Crystal; Space group; Method; E_vac − E_VBM (semilocal DFT) [eV]; Surface EA (semi-local DFT) [eV]
CaLa4Si3O13(0001) slab; P-3; r2SCAN+rVV10; 5.43; 0.27